{"formula": "hexagonal GaYO₃", "sg": "P6₃cm", "xc": "r2SCAN", "electron density of states mass [m_e]": 0.41, "effective density of conduction states at 300 K [per cm³]": 6.6e+18, "distance to the next conduction band [eV]": 0.94, "hole mass [m_e]": 3.8, "hole density of states mass [m_e]": 13, "effective density of valence states at 300 K [per cm³]": 1.2e+21}
{"formula": "C₂H₆N₄S₂", "sg": "C2/c", "xc": "r2SCAN+rVV10", "electron density of states mass [m_e]": 5.1, "effective density of conduction states at 300 K [per cm³]": 2.9e+20, "distance to the next conduction band [eV]": 0.00, "hole mass [m_e]": 5.3, "hole density of states mass [m_e]": 5.2, "effective density of valence states at 300 K [per cm³]": 3e+20}